When NiPt3 [#166] is calculated with r2SCAN meta-GGA, the net moment is 1.71 μB per formula unit.
When Pd4CoCu3O8 [#166] is calculated with HSE06 hybrid DFT (remark: another spin order may be lower), the net moment is 6.22 μB per formula unit.
We ran r2SCAN meta-GGA on CoAlB [#12] and found that its net moment is 0.37 μB per formula unit.
When Heusler Ni2VAl is calculated with r2SCAN meta-GGA, the net moment is 0.00 μB per formula unit.
We ran GGA-PBE on Cr3Mn3P2 [#5] and found that its net moment is 0.00 μB per formula unit.
We ran r2SCAN meta-GGA on TaNb4Cd5 [#38] and found that its net moment is 0.00 μB per formula unit.
When GdNpTe4 [Imm2] is calculated with r2SCAN meta-GGA (remark: the magnetic order is undecided), the net moment is 10.59 μB per formula unit.
When SrNi5GeSi2 [#63] is calculated with r2SCAN meta-GGA, the net moment is 0.00 μB per formula unit.
When FeCoGa [#194] is calculated with LDA (VWN), the net moment is 3.07 μB per formula unit.
When Fe9In3O16 [#1] is calculated with r2SCAN+U, the net moment is 0.00 μB per formula unit.
We ran r2SCAN meta-GGA on Hf3RuAl3Ge2 [P-62m] and found that its net moment is 0.30 μB per formula unit.
We ran r2SCAN+rVV10 on MnPd2Te3 [#11] and found that its net moment is 0.00 μB per formula unit.
When delafossite SmCuO2 is calculated with r2SCAN+U+rVV10 (remark: 4f moments left out), the net moment is 0.00 μB per formula unit.
When K2SrCdBi2 [#26] is calculated with r2SCAN+rVV10, the net moment is 0.00 μB per formula unit.
We ran PBE+U on La2FeNiO6 [#14] and found that its net moment is 6.0 μB per formula unit.
We ran r2SCANh on Ba2CaMoO6 [Fm-3m] and found that its net moment is 0.00 μB per formula unit.
We ran r2SCAN meta-GGA on ZrNi2Be3 [#65] and found that its net moment is 0.00 μB per formula unit.
We ran WC on Fe4Ni [#69] and found that its net moment is 9.88 μB per formula unit.
When MnFePt3Ni3 [#115] is calculated with r2SCAN+rVV10 (remark: another spin order may be lower), the net moment is 10.38 μB per formula unit.
We ran r2SCAN meta-GGA on Sr2Cl [#164] and found that its net moment is 1.0 μB per formula unit.
We ran rev-vdW-DF2 on gallium monoxide [#194] and found that its net moment is 0.00 μB per formula unit.
We ran r2SCAN meta-GGA on MnCr2Se4 [#12] and found that its net moment is 11.00 μB per formula unit.
When AuMnSb [#119] is calculated with DFT-LDA, the net moment is 0.00 μB per formula unit.
We ran r2SCAN+rVV10 on C7H7ClCoN2O4 [#15] and found that its net moment is 3.00 μB per formula unit.